NbS2 by measurement -> Sommerfeld coefficient 10.71 mJ/(mol K²)
CeAl3 (approximate, low temperature limit) by measurement -> Sommerfeld coefficient 1620 mJ/(mol K²)
Sc (α) by measurement -> Sommerfeld coefficient 10.334 mJ/(mol K²)
HfV2 (Laves phase) by measurement -> Sommerfeld coefficient 65.1 mJ/(mol K²)